First-principles data

- ordered SrMg$_2$Ga$_{1.5}$Al$_{0.5}$ (P$\bar{4}$m2): DFT-r2SCAN resistivity times mean free path along worst axis 28.1 ×10⁻¹⁶ Ω m²
- Ca2MgNi2 (Immm): DFT-r2SCAN resistivity times mean free path along worst axis 20.9 ×10⁻¹⁶ Ω m²
- BaRh$_2$Sn$_2$ (P2$_1$/c): DFT-r2SCAN resistivity times mean free path along worst axis 53.5 ×10⁻¹⁶ Ω m²
- RbLuCuTe$_3$ (Cmcm): r2SCAN+rVV10 resistivity times mean free path along worst axis 350 ×10⁻¹⁶ Ω m²
- TaCo$_3$ (R$\bar{3}$m): DFT-r2SCAN resistivity times mean free path along worst axis 19.8 ×10⁻¹⁶ Ω m², spin polarisation of current -16 %
- YAu$_9$Zn$_3$ (C2/m): DFT-r2SCAN resistivity times mean free path along worst axis 15.4 ×10⁻¹⁶ Ω m²
- SrAlSi (I41md): DFT-r2SCAN resistivity times mean free path along worst axis 23.4 ×10⁻¹⁶ Ω m²
- Ca$_2$PtCu (P2$_1$/m): DFT-r2SCAN resistivity times mean free path along worst axis 38.0 ×10⁻¹⁶ Ω m²
- Y$_3$Ga$_5$Al$_6$ (Pmmn): DFT-r2SCAN resistivity times mean free path along worst axis 35.3 ×10⁻¹⁶ Ω m²
- Eu3Ga5 (Cmcm): DFT-r2SCAN resistivity times mean free path along worst axis 93.5 ×10⁻¹⁶ Ω m²
- MgCoSn$_4$ (I4/mcm): DFT-r2SCAN resistivity times mean free path along worst axis 26.1 ×10⁻¹⁶ Ω m², spin polarisation of current 63 %
- Y$_2$Pt$_7$Al$_{12}$ (P$\bar{6}$): DFT-r2SCAN resistivity times mean free path along worst axis 65.6 ×10⁻¹⁶ Ω m²
- Fe$_4$ZnN (C2/c): DFT-r2SCAN resistivity times mean free path along worst axis 24.5 ×10⁻¹⁶ Ω m², spin polarisation of current 16 %
- LaRhPdIn$_2$ (P4/nmm): DFT-r2SCAN resistivity times mean free path along worst axis 25.2 ×10⁻¹⁶ Ω m²
- Sc5Mg2Cu2In (P4/mbm): DFT-r2SCAN resistivity times mean free path along worst axis 33.6 ×10⁻¹⁶ Ω m²
- TbPdGa (Pnma): DFT-r2SCAN resistivity times mean free path along worst axis 24.8 ×10⁻¹⁶ Ω m²
- AgCuO$_2$ (C2/m): DFT-r2SCAN resistivity times mean free path along worst axis 302 ×10⁻¹⁶ Ω m²
- Sr$_4$Ge$_2$Bi$_5$ (P2/m): r2SCAN+rVV10 resistivity times mean free path along worst axis 23.5 ×10⁻¹⁶ Ω m²
- Cu$_2$Si (I4$_1$/amd): DFT-r2SCAN resistivity times mean free path along worst axis 12.5 ×10⁻¹⁶ Ω m²
- CeCuPb (P6$_3$/mmc): DFT-r2SCAN resistivity times mean free path along worst axis 206 ×10⁻¹⁶ Ω m²
- Sc4InGaO (Cmcm): DFT-r2SCAN resistivity times mean free path along worst axis 82.0 ×10⁻¹⁶ Ω m²
- Mg3Pd2Ag2 (C2/m): DFT-r2SCAN resistivity times mean free path along worst axis 13.7 ×10⁻¹⁶ Ω m²
- BaLaAg$_4$ (Pmmm): DFT-r2SCAN resistivity times mean free path along worst axis 20.3 ×10⁻¹⁶ Ω m²
- Rh4Cu2B3 (Amm2): DFT-r2SCAN resistivity times mean free path along worst axis 31.9 ×10⁻¹⁶ Ω m²
- ordered SrMg$_{0.5}$Zn$_{0.5}$Pd (Ibam): DFT-r2SCAN resistivity times mean free path along worst axis 50.9 ×10⁻¹⁶ Ω m²
- PtCu$_5$ (C2/m): DFT-r2SCAN resistivity times mean free path along worst axis 10.6 ×10⁻¹⁶ Ω m²
- LaHfAuAs$_3$ (P2$_1$/m): DFT-r2SCAN resistivity times mean free path along worst axis 53.7 ×10⁻¹⁶ Ω m²
- Ti3VZn4 (Pmmm): DFT-r2SCAN resistivity times mean free path along worst axis 32.8 ×10⁻¹⁶ Ω m²
- YMn2Al2C (P4/mmm): DFT-r2SCAN resistivity times mean free path along worst axis 26.1 ×10⁻¹⁶ Ω m²
- Np$_2$AmO$_6$ (P$\bar{3}$m1): r2SCAN+U resistivity times mean free path along worst axis 374 ×10⁻¹⁶ Ω m², spin polarisation of current 100 %
- ScGaAl$_6$ (Cmmm): DFT-r2SCAN resistivity times mean free path along worst axis 12.1 ×10⁻¹⁶ Ω m²
- Sc$_2$Mg$_3$Cu$_2$ (Cmmm): DFT-r2SCAN resistivity times mean free path along worst axis 23.4 ×10⁻¹⁶ Ω m²